DFT results

* AuCaBa3 (space group Pm-3m): r2SCAN states at the Fermi level 0.71 per eV per atom